Computed values

Calculations on Mg2LaCu2 in I4/mmm with r²SCAN+SOC yield a cell volume V of 210.6 Å³, a number of formula units Z of 2 and a volume per atom of 21.06 Å³.

With MACE-MPA-0 (machine-learned potential), we obtain for LiFeTi2O6 in R3, no. 146 (remark: not the ground state) a unit cell volume (hexagonal axes) of 312.6 Å³, a number of atoms in the cell of 30 and a volume per atom of 10.42 Å³.